Calculated properties

Ca4GeBi (C2/c) by r2SCAN meta-GGA => site-averaged Bi spin moment (incl. induced contributions) 0.08 Bohr magnetons